Calculated properties

* cadmium platinum tungsten selenide (CdPtW₃Se₁₂) [P312]: HSE06+D3 cell volume V 594.3 Å³, number of formula units Z 1, volume per atom 34.96 Å³
* germanium [Cmcm]: DFT-LDA cell volume V 174.5 Å³, number of atoms in the cell 8
* Nb-Cu-Ni-In compound Nb₈CuNi₃In₁₂ [R3̄m]: r2SCAN meta-GGA cell volume V (hexagonal axes) 1317 Å³, number of atoms in the cell 72
* magnesium lanthanum nitride (MgLa₃N) [Pmmm]: HSE06 hybrid DFT cell volume V (5 atoms) 141.9 Å³
* tungsten digermanide [I4/mmm]: PET-OMAD-S (machine-learned potential) cell volume V 89.42 Å³, number of atoms in the cell 6
* Y₇Cu₁₆Sc₈AsTe₃₂ [Cm]: HSEsol cell volume V 3380 Å³, number of atoms in the cell 128
* Ba₄PbSbO₈ [Cmmm]: r2SCAN meta-GGA cell volume V (Z = 2) 490.6 Å³
* lithium gallium aluminum germanide (Li₂GaAlGe₂) [R3m]: PET-OMat-S (machine-learned potential) cell volume V (hexagonal axes) 328.4 Å³, number of atoms in the cell 18
* CuGe₄Se₃Te₂ [I4mm]: DFT-LDA cell volume V 437.1 Å³, number of formula units Z 2
* indium telluride (InTe₃) [Cmcm]: rev-vdW-DF2 cell volume V (16 atoms) 502.5 Å³
* Mg2Sn3PbAs4 [Pm]: r2SCAN meta-GGA cell volume V (10 atoms) 248.8 Å³, volume per atom 24.88 Å³
* Ti-Cu-Au-Zn compound TiCuAuZn [F4̄3m]: r2SCAN meta-GGA cell volume V 235.5 Å³, number of atoms in the cell 16
* tantalum germanide (TaGe) [F4̄3m]: r2SCAN meta-GGA cell volume V (8 atoms) 196.7 Å³
* Ba-Ca compound BaCa₆ [R3̄]: MACE-MPA-0 (machine-learned potential) cell volume V (hexagonal axes) 936.0 Å³, number of atoms in the cell 21
* double half-Heusler Ti₂Ni₂InSb: r2SCAN+rVV10 cell volume V 407.8 Å³, number of atoms in the cell 24
* Ca-Y-Ir-Ga compound CaYIr₂Ga [Imm2]: r2SCAN meta-GGA cell volume V (10 atoms) 201.6 Å³